Formula	Symmetry	Method	Result
Ba3CaMg2	P4/mmm	GGA-PBEsol	cell volume V 257.1 Å³; number of formula units Z 1
PbMg₂Se₃	#164	GGA-PBEsol	unit cell volume (Z = 1) 137.6 Å³
SrGeF6	Fm-3m	r2SCAN+rVV10+SOC	conventional cell volume (Z = 4) 589.2 Å³
SrSnSeO₆	#149	vdW-DF2	conventional cell volume (Z = 1) 133.5 Å³
Mg3Zn2O5	R-3m	r2SCAN+rVV10	unit cell volume (hexagonal axes) 281.7 Å³; number of atoms in the cell 30
Mg₂Sn₂GeO₈	#5	rigid-ion Morse (force field)	cell volume V (Z = 2) 308.0 Å³; volume per atom 11.85 Å³
Pd3Pt3Zn	P63/m	r2SCAN meta-GGA	cell volume V 209.2 Å³; number of formula units Z 2
CaCuAl	#129	PET-MAD-S 1.6 (machine-learned potential)	unit-cell volume (Z = 2) 126.3 Å³
In₃GaP₂Sb₂	#160	PET-MAD-S 1.6 (machine-learned potential)	cell volume (hexagonal axes) 686.2 Å³; number of atoms in the cell 24; volume per atom 28.59 Å³
PbWS₄	#88	PET-OMAD-S (machine-learned potential)	unit cell volume 588.9 Å³; number of atoms in the cell 24
VCoAs	#216	OFR2	cell volume (12 atoms) 164.4 Å³
BaSrW2O8	I-4	WC	conventional cell volume 372.6 Å³; number of formula units Z 2
GeTa₂O₇	#5	GGA-PBE	cell volume 260.4 Å³; number of atoms in the cell 20
Ge2Ga2S5	P-3m1	DFT-LDA	conventional cell volume 163.8 Å³; number of atoms in the cell 9
Hf2TiN4	Pnma	r2SCAN meta-GGA	cell volume 319.8 Å³; number of formula units Z 4
Ga2Al4NAs5	P3m1	GFN1-xTB (tight binding)	unit cell volume 248.2 Å³; number of atoms in the cell 12; volume per atom 20.69 Å³